Computed values

- Na3Ba2CaSb2Bi in Amm2: SCAN (remark: doubtful: it includes the strain energy of another functional's geometry) ΔE_mix vs. P-62m Na3Ba3Sb2Bi and P-62m Na3Ca3Sb2Bi 4.382 meV per atom